DFT results

| Formula | Symmetry | Functional | Energy above hull [meV/atom] | Cohesive energy [eV/atom] | States at Fermi level [per eV per atom] | Unenhanced Sommerfeld coefficient [mJ/(mol K²)] | Density [g/cm³] | Formation energy with spin-orbit coupling [eV/atom] |
|---|---|---|---|---|---|---|---|---|
| Mn4ScTa | R3m | DFT (r2SCAN) | 83 | 4.18 | 0.55 | 7.74 | 8.30 | -0.037 |